We ran r²SCAN on rhodium dioxide (RhO2) [No. 136] and found that its isochoric heat capacity (50 K) is 3.6 J/(mol K), its isochoric heat capacity (100 K) is 15.9 J/(mol K), its isochoric heat capacity (200 K) is 38.1 J/(mol K), its isochoric heat capacity (298 K) is 51.9 J/(mol K), its isochoric heat capacity (600 K) is 67.5 J/(mol K) and its isochoric heat capacity (1000 K) is 72.0 J/(mol K).

When Ag2BiInS4 [No. 31] is calculated with r2SCAN+rVV10, the isochoric heat capacity (50 K) is 82.4 J/(mol K), the isochoric heat capacity (100 K) is 131.2 J/(mol K), the isochoric heat capacity (200 K) is 174.4 J/(mol K), the isochoric heat capacity (298 K) is 187.2 J/(mol K), the isochoric heat capacity (600 K) is 196.0 J/(mol K) and the isochoric heat capacity (1000 K) is 198.4 J/(mol K).

When MoZn7 [Fm-3m] is calculated with r²SCAN, the isochoric heat capacity (50 K) is 68.8 J/(mol K), the isochoric heat capacity (100 K) is 141.6 J/(mol K), the isochoric heat capacity (200 K) is 181.6 J/(mol K), the isochoric heat capacity (298 K) is 191.2 J/(mol K), the isochoric heat capacity (600 K) is 197.6 J/(mol K) and the isochoric heat capacity (1000 K) is 198.4 J/(mol K).

We ran r²SCAN on chalcopyrite GaAlAs2 [I-42d] and found that its isochoric heat capacity (50 K) is 23.2 J/(mol K), its isochoric heat capacity (100 K) is 52.0 J/(mol K), its isochoric heat capacity (200 K) is 80.8 J/(mol K), its isochoric heat capacity (298 K) is 90.0 J/(mol K), its isochoric heat capacity (600 K) is 97.2 J/(mol K) and its isochoric heat capacity (1000 K) is 98.8 J/(mol K).

When Y3AuO6 [P-1] is calculated with r²SCAN, the isochoric heat capacity (50 K) is 31 J/(mol K), the isochoric heat capacity (100 K) is 84 J/(mol K), the isochoric heat capacity (200 K) is 160 J/(mol K), the isochoric heat capacity (298 K) is 198 J/(mol K), the isochoric heat capacity (600 K) is 234 J/(mol K) and the isochoric heat capacity (1000 K) is 244 J/(mol K).

When calcite-type aluminum orthoborate (AlBO3) [No. 167] is calculated with r²SCAN, the isochoric heat capacity (50 K) is 1.5 J/(mol K), the isochoric heat capacity (100 K) is 12.0 J/(mol K), the isochoric heat capacity (200 K) is 45.0 J/(mol K), the isochoric heat capacity (298 K) is 69.0 J/(mol K), the isochoric heat capacity (600 K) is 102.0 J/(mol K) and the isochoric heat capacity (1000 K) is 115.0 J/(mol K).

When MgAl2Se4 [No. 121] is calculated with r2SCAN+rVV10, the isochoric heat capacity (50 K) is 47.6 J/(mol K), the isochoric heat capacity (100 K) is 93.8 J/(mol K), the isochoric heat capacity (200 K) is 140.7 J/(mol K), the isochoric heat capacity (298 K) is 157.5 J/(mol K), the isochoric heat capacity (600 K) is 170.1 J/(mol K) and the isochoric heat capacity (1000 K) is 172.9 J/(mol K).

In experiments on MgMoO4 (C2/m), the heat capacity is 111.17 J/(mol K) (298 K). When MgMoO4 [Cmcm] is calculated with r²SCAN, the isochoric heat capacity (50 K) is 14.4 J/(mol K), the isochoric heat capacity (100 K) is 44.4 J/(mol K), the isochoric heat capacity (200 K) is 87.0 J/(mol K), the isochoric heat capacity (298 K) is 108.6 J/(mol K), the isochoric heat capacity (600 K) is 135.0 J/(mol K) and the isochoric heat capacity (1000 K) is 144.0 J/(mol K).

Experiment gives BeO (P63mc) a heat capacity of 26.26 J/(mol K). When α-beryllium oxide (BeO) is calculated with r²SCAN, the isochoric heat capacity (50 K) is 0.2 J/(mol K), the isochoric heat capacity (100 K) is 2.6 J/(mol K), the isochoric heat capacity (200 K) is 13.8 J/(mol K), the isochoric heat capacity (298 K) is 25.0 J/(mol K), the isochoric heat capacity (600 K) is 41.0 J/(mol K) and the isochoric heat capacity (1000 K) is 46.4 J/(mol K).

We ran r²SCAN on ScNiGa2 [Cmcm] and found that its isochoric heat capacity (50 K) is 22.0 J/(mol K), its isochoric heat capacity (100 K) is 59.6 J/(mol K), its isochoric heat capacity (200 K) is 86.4 J/(mol K), its isochoric heat capacity (298 K) is 93.2 J/(mol K), its isochoric heat capacity (600 K) is 98.0 J/(mol K) and its isochoric heat capacity (1000 K) is 99.2 J/(mol K).

We ran r²SCAN on Tb3ReO7 [No. 38] and found that its isochoric heat capacity (50 K) is 44 J/(mol K), its isochoric heat capacity (100 K) is 101 J/(mol K), its isochoric heat capacity (200 K) is 178 J/(mol K), its isochoric heat capacity (298 K) is 218 J/(mol K), its isochoric heat capacity (600 K) is 257 J/(mol K) and its isochoric heat capacity (1000 K) is 267 J/(mol K).

We ran r2SCAN+rVV10 on Cs2NaLi2I5 [C2/m] and found that its isochoric heat capacity (50 K) is 151 J/(mol K), its isochoric heat capacity (100 K) is 198 J/(mol K), its isochoric heat capacity (200 K) is 231 J/(mol K), its isochoric heat capacity (298 K) is 240 J/(mol K), its isochoric heat capacity (600 K) is 247 J/(mol K) and its isochoric heat capacity (1000 K) is 249 J/(mol K).